Simulation summary

- CsCa2BiO5 (Immm): HSE06+BSE binding energy of the lowest direct exciton 0.890 eV, energy of the lowest bright exciton 2.564 eV
- BaSiH6 (Fm-3m): HSE06+BSE binding energy of the lowest direct exciton 1.274 eV, refractive index at 589 nm with excitons 1.966
- Rb2LaReN4 (I-4): HSE06+BSE (remark: doubtful) binding energy of the lowest direct exciton 0.555 eV, energy of the lowest bright exciton 2.506 eV
- HgMoO4 (mercury(II) molybdate) (C2/c), +2.4% biaxial strain in the (100) plane: HSE06+BSE binding energy of the lowest direct exciton 0.745 eV, energy of the lowest bright exciton 3.419 eV, refractive index at 589 nm with excitons 2.347